* CaMoSiO5 (space group No. 15): r²SCAN+U shifted to the HSE06 gap zero-frequency electronic refractive index 2.21, electronic contribution to the dielectric constant 4.87, RI at 589 nm 1.57, optical anisotropy Δn in the long-wavelength limit 0.784, Δn at 589 nm 0.871, lowest photon energy with direct absorption coefficient α_dir ≥ 1 μm⁻¹ 1.53 eV
* ErNbO4 (space group C2/c): r²SCAN shifted to the HSE06 gap zero-frequency electronic refractive index 2.10, electronic contribution to the dielectric constant 4.43, RI at 589 nm 2.15, optical anisotropy Δn in the long-wavelength limit 0.114, Δn at 589 nm 0.124, Abbe value 37
* Tl2CeNpO6 (space group No. 225): r²SCAN shifted to the HSE06 gap zero-frequency electronic refractive index 2.44, electronic contribution to the dielectric constant 5.97, RI at 589 nm 2.60, lowest photon energy with direct absorption coefficient α_dir ≥ 1 μm⁻¹ 2.59 eV, calculated absorption onset relative to the band gap 0.06 eV, lowest photon energy with direct absorption coefficient α_dir ≥ 10 μm⁻¹ 3.47 eV
* Na2PbF4 (space group No. 227): r²SCAN shifted to the HSE06 gap zero-frequency electronic refractive index 1.58, electronic contribution to the dielectric constant 2.50, RI at 589 nm 1.61, Abbe value 29, lowest photon energy with direct absorption coefficient α_dir ≥ 1 μm⁻¹ 5.48 eV, calculated absorption onset relative to the band gap 0.02 eV
* Rb2K2P3 (space group No. 63): r²SCAN+rVV10 shifted to the HSE06 gap zero-frequency electronic refractive index 2.64, electronic contribution to the dielectric constant 6.98, RI at 589 nm 2.79, optical anisotropy Δn in the long-wavelength limit 0.669, Δn at 589 nm 2.157, lowest photon energy with direct absorption coefficient α_dir ≥ 1 μm⁻¹ 0.94 eV
* Na2PaU2Se6 (space group C2/m): r²SCAN+rVV10 shifted to the HSE06 gap zero-frequency electronic refractive index 3.13, electronic contribution to the dielectric constant 9.82, RI at 589 nm 2.11, optical anisotropy Δn in the long-wavelength limit 1.105, Δn at 589 nm 0.370, lowest photon energy with direct absorption coefficient α_dir ≥ 1 μm⁻¹ 0.85 eV
* Na2LaInF8 (space group No. 47): r²SCAN shifted to the HSE06 gap zero-frequency electronic refractive index 1.49, electronic contribution to the dielectric constant 2.22, RI at 589 nm 1.50, optical anisotropy Δn in the long-wavelength limit 0.017, Δn at 589 nm 0.018, Abbe value 79
* Mn2SnF8 (space group C2/m): r²SCAN+U shifted to the HSE06 gap zero-frequency electronic refractive index 1.52, electronic contribution to the dielectric constant 2.32, RI at 589 nm 1.54, optical anisotropy Δn in the long-wavelength limit 0.025, Δn at 589 nm 0.027, Abbe value 54
* NaAcO2 (space group No. 141): r²SCAN shifted to the HSE06 gap zero-frequency electronic refractive index 1.84, electronic contribution to the dielectric constant 3.37, RI at 589 nm 1.87, optical anisotropy Δn in the long-wavelength limit 0.037, Δn at 589 nm 0.044, Abbe value 32
* LuCuS2 (space group No. 156): r²SCAN shifted to the HSE06 gap zero-frequency electronic refractive index 2.66, electronic contribution to the dielectric constant 7.07, RI at 589 nm 2.87, optical anisotropy Δn in the long-wavelength limit 0.003, Δn at 589 nm 0.001, lowest photon energy with direct absorption coefficient α_dir ≥ 1 μm⁻¹ 3.16 eV
* NaAg3Cl4 (space group I-42m): r²SCAN+rVV10 shifted to the HSE06 gap zero-frequency electronic refractive index 1.91, electronic contribution to the dielectric constant 3.65, RI at 589 nm 1.96, optical anisotropy Δn in the long-wavelength limit 0.124, Δn at 589 nm 0.137, Abbe value 24
* RbIn4I5 (space group No. 87): r²SCAN+rVV10 shifted to the HSE06 gap zero-frequency electronic refractive index 2.45, electronic contribution to the dielectric constant 5.98, RI at 589 nm 2.82, optical anisotropy Δn in the long-wavelength limit 0.043, Δn at 589 nm 0.164, lowest photon energy with direct absorption coefficient α_dir ≥ 1 μm⁻¹ 2.18 eV